First-principles data

1. MgFeO2 in I41/amd: PBEsol cell volume V (16 atoms) 151.0 Å³
2. triclinic C₁₀F₂₂ in No. 2: rVV10 (remark: doubtful) cell volume V 354.5 Å³, number of formula units Z 1
3. orthorhombic Y₃PS₂ in No. 71: SevenNet-l3i5 (machine-learned potential) cell volume V 263.3 Å³, number of atoms in the cell 12
4. tetragonal Ni₃V₂ in No. 139: LDA cell volume V (Z = 2) 108.7 Å³